DFT results

At the r²SCAN level, Y₂TaMoCSi₂ (Cm) (keeping the Y₂CrMoCSi₂ lattice) shows a mean density of states in a window of roughly ±0.2 eV centred on E_F of 0.362 states/eV per atom.
According to r²SCAN+SOC, Ti₆Al₂C (P6̄2m) (keeping the Ti₆Ga₂C lattice) has a mean density of states in a window of roughly ±0.2 eV centred on E_F of 0.592 states/eV per atom.
According to r²SCAN, Eu3HgSTe3 (R3m) (+2% biaxial strain in the (11-20) plane) has a mean density of states in a window of roughly ±0.2 eV centred on E_F of 1.772 states/eV per atom, a spin polarization ratio near the Fermi energy of 96.64 %, a max. atomic spin moment m_s of 6.883 μ_B, a strain energy of 3.755 meV per atom and an average in-plane stress (tensile positive) of 1.050 GPa.
According to rSCAN, Nb2CrRu (Fm-3m) has a mean density of states in a window of roughly ±0.2 eV centred on E_F of 0.431 states/eV per atom.
At the SOGGA level, MoPd6Au2 (C2/m) shows a mean density of states in a window of roughly ±0.2 eV centred on E_F of 0.976 states/eV per atom.
At the GGA-PBEsol level, PdO₂F (C222₁) ((010) in-plane biaxial strain of +1.5%) shows a mean density of states in a window of roughly ±0.2 eV centred on E_F of 0.500 states/eV per atom, a strain energy of 2.233 meV per atom and an average in-plane stress (tensile positive) of 1.928 GPa.
According to rSCAN, Ta₂NbWC₂ (P3m1) has a mean density of states in a window of roughly ±0.2 eV centred on E_F of 0.310 states/eV per atom.
At the LAK level, MgSc₃Se (Cmmm) shows a mean density of states in a window of roughly ±0.2 eV centred on E_F of 0.704 states/eV per atom.
At the r²SCAN level, Li₄Pd₄Ge (I4/mmm) shows a mean density of states in a window of roughly ±0.2 eV centred on E_F of 0.422 states/eV per atom.
At the WC level, Ti2Mo2Pt (I4/mmm) shows a mean density of states in a window of roughly ±0.2 eV centred on E_F of 0.580 states/eV per atom.
According to GGA-PBEsol, TiVNb₂N₂ (Imm2) has a mean density of states in a window of roughly ±0.2 eV centred on E_F of 0.771 states/eV per atom, a modulus of rigidity (Hill average) of 91.39 GPa, an E_Hill of 239.0 GPa, a ħω_p (directional average) of 3.279 eV, an orientation-averaged ρλ product of 12.91 10⁻¹⁶ Ω m² and a VRH Poisson's ratio of 0.307.
According to LDA, marcasite-type ruthenium dinitride has a mean density of states in a window of roughly ±0.2 eV centred on E_F of 0.481 states/eV per atom.